Simulation summary

[r2SCAN+rVV10] Be2MgTe3 in Cc, monoclinic: Pugh ratio (K/G) = 1.90, longitudinal speed of sound = 4.38 km s⁻¹, shear-wave speed cs = 2.44 km s⁻¹, mean sound velocity vm = 2.72 km s⁻¹, Debye temperature (ΘD) = 274 K, minimal lattice thermal conductivity (k_min) = 0.59 W/(m·K)
[r2SCAN] Ca4NF5 in Immm, orthorhombic: Pugh ratio (K/G) = 1.71, longitudinal speed of sound = 6.56 km s⁻¹, shear-wave speed cs = 3.76 km s⁻¹, mean sound velocity vm = 4.18 km s⁻¹, Debye temperature (ΘD) = 505 K, minimal lattice thermal conductivity (k_min) = 1.3 W/(m·K)
[r2SCAN+U] NbCoCa2O6 in P2_1/c, monoclinic: Pugh ratio (K/G) = 1.80, longitudinal speed of sound = 8.24 km s⁻¹, shear-wave speed cs = 4.66 km s⁻¹, mean sound velocity vm = 5.18 km s⁻¹, Debye temperature (ΘD) = 693 K, minimal lattice thermal conductivity (k_min) = 2.0 W/(m·K)
[r2SCAN] TiAgF6 in P-1, triclinic: Pugh ratio (K/G) = 1.41, longitudinal speed of sound = 3.13 km s⁻¹, shear-wave speed cs = 1.89 km s⁻¹, mean sound velocity vm = 2.09 km s⁻¹, Debye temperature (ΘD) = 259 K, minimal lattice thermal conductivity (k_min) = 0.67 W/(m·K)
[r2SCAN] Y3HfIr4 in P4/mmm (remark: metallic, and in good metals electrons carry most of the heat): Pugh ratio (K/G) = 3.16, longitudinal speed of sound = 4.10 km s⁻¹, shear-wave speed cs = 1.94 km s⁻¹, mean sound velocity vm = 2.18 km s⁻¹, Debye temperature (ΘD) = 242 K, minimal lattice thermal conductivity (k_min) = 0.62 W/(m·K)
[r2SCAN] In4ZnLa5 in P4/mmm, tetragonal (remark: metallic, and in good metals electrons carry most of the heat): Pugh ratio (K/G) = 2.09, longitudinal speed of sound = 3.47 km s⁻¹, shear-wave speed cs = 1.87 km s⁻¹, mean sound velocity vm = 2.09 km s⁻¹, Debye temperature (ΘD) = 200 K, minimal lattice thermal conductivity (k_min) = 0.41 W/(m·K)
[r2SCAN] ZnCoMn2N in P4/mmm, tetragonal (remark: metallic, and in good metals electrons carry most of the heat): Pugh ratio (K/G) = 1.83, longitudinal speed of sound = 6.28 km s⁻¹, shear-wave speed cs = 3.53 km s⁻¹, mean sound velocity vm = 3.93 km s⁻¹, Debye temperature (ΘD) = 516 K, minimal lattice thermal conductivity (k_min) = 1.4 W/(m·K)
[r2SCAN+rVV10] Sr6Sb3O2 in I4/mmm (remark: metallic, and in good metals electrons carry most of the heat): Pugh ratio (K/G) = 2.17, longitudinal speed of sound = 3.93 km s⁻¹, shear-wave speed cs = 2.10 km s⁻¹, mean sound velocity vm = 2.35 km s⁻¹, Debye temperature (ΘD) = 225 K, minimal lattice thermal conductivity (k_min) = 0.47 W/(m·K)